Simulation summary

At the r2SCAN level, KInGe (P4/nmm, #129) shows an In NQCC (absolute value) of 99.9 MHz, a highest pure quadrupole resonance frequency of indium of 16.7 MHz, a V_zz(Ge) of -3.45 ×10²¹ V/m², a η of the EFG at Ge of 0.00, a Ge NQCC (absolute value) of 16.3 MHz and a highest pure quadrupole resonance frequency of germanium of 2.72 MHz.
According to r2SCAN+rVV10, Sr3ZnAl (Cmcm, #63) has an Al NQCC (absolute value) of 1.46 MHz and a highest pure quadrupole resonance frequency of aluminum of 0.432 MHz.
At the r2SCAN level, TiCuZn6 (Amm2) shows a net magnetization of 0.0 μB/atom.
According to r2SCAN+rVV10, Sr2AuPaS5 (Cmc21) has a convex hull distance ΔE_hull of 25 meV/atom, a cohesive energy per atom of 5.11 eV per atom, a density of 5.87 g/cm³ and a formation energy per atom including spin-orbit coupling of -1.787 eV per atom.
According to r2SCAN shifted to the HSE06 gap, Cs4PuF7 (C2/m) has a b-axis refractive index at 589 nm of 1.47, a refractive index n for 589 nm light polarised almost normal to the a–b plane of 1.48 and a n(589 nm) at 8° from the a axis of 1.49.
According to r2SCAN+rVV10, ZnBeSi2N4 (I-4) has an equilibrium crystal shape (ECS) elongation of 1.03, a flatness of the crystal's equilibrium form of 1, a largest {hkl} Wulff area fraction of 62 %, a weighted surface energy γ̄ (Wulff shape) of 2.75 J/m², a ΔE_f (5 nm particle) of -0.984 eV per atom and a particle sphericity from the Wulff construction of 0.91.
At the AM05 level, KNa2ZnH5 (Immm) shows an electron effective mass of 0.35 m0.
According to r2SCAN with spin–orbit coupling, HfCoRh2 (P4/mmm, #123) has a m_orb(Co) for M ∥ c of 0.076 μ_B and an orbital contribution to the Co magnetic moment with spins oriented along the a axis of 0.076 μ_B.
According to r2SCAN, Cu4Ag (Pmmn, #59) has an imaginary part of the dielectric constant due to interband transitions at 3 eV of 5.8 and an imaginary part of the dielectric constant due to interband transitions at 5 eV of 5.1.
At the Slack's formula on r2SCAN's elastic constants level, PrZnSbO (P4/nmm) shows a phonon thermal conductivity at T = 300 K (Slack model) of 2.1 W/(m·K).
According to HSE06, Fr2UF7 (C2/c, #15) has a calculated bandgap of 3.5 eV.
According to r2SCAN, a random mixed crystal of Cu0.5Ag0.5AlSe2 (I-42d, #122) has a cell volume per atom of 23 Å³/atom.
At the PET-OMat-S (machine-learned potential) level, neutral carbon at an interstitial site (C_i) in ZnIr2Sn2 (P-3m1, #164) (supercell size: 30 atoms, reference: pure elements) shows a defect formation energy of 2.9 eV.
At the r2SCAN+rVV10, against HSE06's band edges level, interstitial P in ZnTe (P6422) shows a depth of the donor charge transition level from the CBM of 0.91 eV, an energy of the defect's acceptor level (E_VBM = 0) of 0.52 eV and a depth of the defect's deepest level from the nearer band edge of 0.52 eV.
At the r2SCAN level, Lu5Pb3 (P6_3/mcm, #193) shows an unscreened plasma energy of the conduction electrons of 1.87 eV, an unscreened plasma energy (minimum over polarisation directions) of 1.76 eV, an energy of the lowest plasmon mode of 13.21 eV, a solar absorptance at zero transmittance of 50 %, a visible light transmittance of a 10 nm film of 19 % and a spectral width of the hyperbolic regime of 0.00 eV.
According to r2SCAN, La2Re2O7 (Fd-3m, #227) has a stabilisation energy of the lowest-energy order found (collinear or non-collinear) with respect to the candidate's own magnetic order of 0.0 meV per magnetic atom, a frozen-geometry noncollinear (NCL) energy gain of 0.0 meV per magnetic atom, a noncollinear (NCL) energy gain ΔE vs. the lowest collinear (CL) state of 0.0 meV per magnetic atom, an E(lowest coplanar or collinear) − E(noncoplanar) of 0.0 meV per magnetic atom, a stabilization energy of the lowest collinear or noncollinear state relative to the ferromagnet of 111 meV per magnetic atom and a μ₀M (noncollinearity allowed) of 0.00 T.
According to r2SCAN+U, CaZnFe(AsO4)2(O2) (P-1, #2) has an elastic constant C11 of 157 GPa, an elastic constant C12 of 52.5 GPa, an elastic constant C13 of 49.7 GPa, an elastic constant C22 of 154 GPa, an elastic constant C23 of 47.3 GPa and an elastic constant C33 of 72.6 GPa.
At the r2SCAN level, Ca2PdAg6 (C2/m) shows a (ρλ)_max (worst transport axis) of 16.0 ×10⁻¹⁶ Ω m².
According to PBEsol, the (100) face of NbPtPd4 (Cmmm, #65) (film thickness 3.9 Å) has a WF of 5.0 eV.
At the r2SCAN+rVV10 level, Y4BiMgSe4 (I4/m, #87) shows a formation energy from the elements of -1.7 eV per atom.
According to PBEsol, NaHgSbTe4 (I-4, #82) has a frequency of the lowest Γ-point optical mode (negative values denote imaginary frequencies) of 18.40 cm-1.
At the r2SCAN with spin–orbit coupling level, hole carriers in GeAsSe (C2/m, #12) (remark: The undoped crystal's own electrons and holes change the coefficient by 10 μV/K or more up to 10¹⁸ per cm³ at 600 K and up to 10¹⁹ at 900 K, and the second set's often at heavier doping and lower temperature too. Those values, of which some even have their sign reversed, hang on the gap, and on giving electrons and holes the same relaxation time. r2SCAN usually makes a gap too narrow. HSE06 gives these bands a gap of 1.06 eV) shows a Seebeck coefficient α for a doping density of 1e+18/cm³ at 900 K of -30 μV/K, a Seebeck coefficient α for a doping density of 1e+19/cm³ at 900 K of 327 μV/K, a Seebeck coefficient α for a doping density of 1e+20/cm³ at 900 K of 288 μV/K and a Seebeck coefficient α for a doping density of 1e+21/cm³ at 900 K of 111 μV/K.
According to r2SCAN, MgGa2TeO6 (C2/c, #15) has an electron DOS mass m_de of 1.6 m0, a conduction band effective density of states N_c at 300 K of 5.3e+19 per cm³, an energy separation between the two lowest conduction bands of 1.07 eV, a hole eff. mass of 4.2 m0, a density-of-states mass m_d* for holes of 9.4 m0 and a 300 K effective density of valence-band states N_V of 7.3e+20 per cm³.
According to r2SCAN, Li8As2Se (Immm, #71) has a V_zz(As) of -3.31 ×10²¹ V/m², a η of the EFG at As of 0.56, an As NQCC (absolute value) of 24.9 MHz, a highest pure quadrupole resonance frequency of arsenic of 13.1 MHz, a V_zz(Se) of 4.78 ×10²¹ V/m² and a η of the EFG at Se of 0.85.